Simulation summary

r2SCAN predicts that the Al 2p core level of Fe2MnAl (space group I4mm) (reference: aluminium, in space group 225) has a Fermi-level-referenced binding energy (BE) of 71.84 eV, a core-electron binding energy shift (ΔCEBE) of -0.86 eV, an initial-state BE shift of -1.13 eV and a final-state contribution to the core-level shift of 0.27 eV.

r2SCAN predicts that the Pt 4f core level of Ni7PtSi8 (space group P-1) (reference: platinum, in space group 225) has a Fermi-level-referenced binding energy (BE) of 73.21 eV, a core-electron binding energy shift (ΔCEBE) of 2.14 eV, an initial-state BE shift of 1.34 eV and a final-state contribution to the core-level shift of 0.80 eV.

r2SCAN gives the Ba 3d core level of BaNiGe (space group Pnma) (reference: barium, in space group 229) a Fermi-level-referenced binding energy (BE) of 779.90 eV, a core-electron binding energy shift (ΔCEBE) of -0.60 eV, an initial-state BE shift of -0.97 eV and a final-state contribution to the core-level shift of 0.37 eV.

r2SCAN gives the Ni 2p core level of BaNi2P2 (space group I4/mmm) (reference: NiAl, in space group 221) a Fermi-level-referenced binding energy (BE) of 852.84 eV, a core-electron binding energy shift (ΔCEBE) of 0.04 eV, an initial-state BE shift of 0.26 eV and a final-state contribution to the core-level shift of -0.22 eV.

r2SCAN predicts that the V 2p core level of V3Te4 (space group C2/m) (reference: vanadium, in space group 229) has a Fermi-level-referenced binding energy (BE) of 511.61 eV, a core-electron binding energy shift (ΔCEBE) of -0.49 eV, an initial-state BE shift of -0.16 eV and a final-state contribution to the core-level shift of -0.33 eV.

r2SCAN gives the Ni 2p core level of NiPdSi2 (space group P21/m) (reference: NiAl, in space group 221) a Fermi-level-referenced binding energy (BE) of 853.42 eV, a core-electron binding energy shift (ΔCEBE) of 0.62 eV, an initial-state BE shift of 0.69 eV and a final-state contribution to the core-level shift of -0.07 eV.

r2SCAN predicts that the Au 4f core level of CaAu4Sb2 (space group Pnma) (reference: gold, in space group 225) has a Fermi-level-referenced binding energy (BE) of 84.31 eV, a core-electron binding energy shift (ΔCEBE) of 0.31 eV, an initial-state BE shift of 0.23 eV and a final-state contribution to the core-level shift of 0.07 eV.

r2SCAN predicts that the Ta 4f core level of NiTa3S6 (space group P6322) (reference: tantalum, in space group 229) has a Fermi-level-referenced binding energy (BE) of 22.97 eV, a core-electron binding energy shift (ΔCEBE) of 1.37 eV, an initial-state BE shift of 1.30 eV and a final-state contribution to the core-level shift of 0.07 eV.

HSE06 predicts that the Ag 3d5/2 core level of phi-AgIn2 (space group I4/mcm) has a Fermi-level-referenced binding energy (BE) of 366.87 eV.

r2SCAN gives the In 3d core level of Ba2PtInO6 (space group R-3m) (reference: indium, in space group 139) a Fermi-level-referenced binding energy (BE) of 442.54 eV, a core-electron binding energy shift (ΔCEBE) of -1.36 eV, an initial-state BE shift of -2.27 eV and a final-state contribution to the core-level shift of 0.92 eV.

r2SCAN predicts that the O 1s core level of cubic perovskite BaNbO3 (space group Pm-3m) (reference: IrO2, in space group 136) has a Fermi-level-referenced binding energy (BE) of 530.74 eV, a core-electron binding energy shift (ΔCEBE) of 0.74 eV, an initial-state BE shift of 0.22 eV and a final-state contribution to the core-level shift of 0.53 eV.

r2SCAN gives the Ge 3d core level of cobalt digermanide (space group Cmce) (reference: germanium, in space group 227) a Fermi-level-referenced binding energy (BE) of 28.87 eV, a core-electron binding energy shift (ΔCEBE) of -0.49 eV, an initial-state BE shift of -0.11 eV and a final-state contribution to the core-level shift of -0.38 eV.

r2SCAN predicts that the As 3d core level of CaNi2As2 (space group I4/mmm) (reference: arsenic, in space group 166) has a Fermi-level-referenced binding energy (BE) of 40.94 eV, a core-electron binding energy shift (ΔCEBE) of -0.76 eV, an initial-state BE shift of -0.58 eV and a final-state contribution to the core-level shift of -0.18 eV.

r2SCAN predicts that the Al 2p core level of MoAl12 (space group Im-3) (reference: aluminium, in space group 225) has a Fermi-level-referenced binding energy (BE) of 72.20 eV, a core-electron binding energy shift (ΔCEBE) of -0.50 eV, an initial-state BE shift of -0.54 eV and a final-state contribution to the core-level shift of 0.04 eV.

r2SCAN predicts that the Y 3d core level of yttrium iridate (space group Fd-3m) (reference: yttrium, in space group 194) has a Fermi-level-referenced binding energy (BE) of 156.40 eV, a core-electron binding energy shift (ΔCEBE) of 0.60 eV, an initial-state BE shift of -1.14 eV and a final-state contribution to the core-level shift of 1.74 eV.

r2SCAN gives the Pt 4f core level of Pd4Pt5Cu2 (space group C2/m) (reference: platinum, in space group 225) a Fermi-level-referenced binding energy (BE) of 70.99 eV, a core-electron binding energy shift (ΔCEBE) of -0.08 eV, an initial-state BE shift of -0.23 eV and a final-state contribution to the core-level shift of 0.16 eV.

r2SCAN predicts that the Ti 2p core level of Ti3Cu4 (space group I4/mmm) (reference: titanium, in space group 194) has a Fermi-level-referenced binding energy (BE) of 453.92 eV, a core-electron binding energy shift (ΔCEBE) of 0.12 eV, an initial-state BE shift of 0.06 eV and a final-state contribution to the core-level shift of 0.06 eV.